DFT results

Compound & Space group & Case & Functional & Result \\
\hline
PaHS$_{2}$ & R3m & - & r²SCAN+rVV10 & electron effective mass 5.10 m_e \\
Zr5Mn4Ni & P4/mmm & - & DFT (r2SCAN) & unscreened free-carrier plasma energy ħω_p 3.24 eV; unscreened plasma energy (minimum over polarisation directions) 1.72 eV; first (lowest) plasmon energy 15.41 eV; plasmonic figure of merit −ε′/ε″ at 633 nm 0.22; α$_{s}$ (opaque sample) 39 %; luminous transmittance of a 10 nm thick film 22 % \\
Sr$_{3}$Sn$_{2}$As$_{4}$ & P2$_{1}$/c & - & r²SCAN+rVV10 & m$_{h}$* (16° from c) 1.2 m_e; hole mass transverse to that direction 0.61 m_e \\
monolayer phosphorene stacked on monolayer GaS & - & - & r²SCAN+rVV10 with HSE06 band edges & conduction band lineup (phosphorene measured from GaS) -0.316 eV \\
Ca7PbPt24O48 & Cmmm & - & hybrid DFT (HSE06) & computed electronic band gap 0.89 eV \\
NdZn$_{2}$ & Imma & - & DFT (r2SCAN) & maximum ρλ over the transport axes 15.3 ×10⁻¹⁶ Ω m² \\
Sr4Cu2O7 & P21/c & - & DFT (r2SCAN) & highest polar longitudinal optical phonon frequency 700 cm-1 \\
In2AlCrO6 & R3 & at 600 K & r²SCAN+U & 50% quantile of the κ$_{L}$-weighted phonon frequency distribution 72 cm-1; 90% quantile of the κ$_{L}$-weighted phonon frequency distribution 145 cm-1 \\